MACE-MPA-0 (machine-learned potential) run on rhombohedral Al₃BaH₃Sn₃Sr₂ (R3) finished: conventional cell volume (hexagonal axes, Z = 3) = 825.9 Å³, volume per atom = 22.94 Å³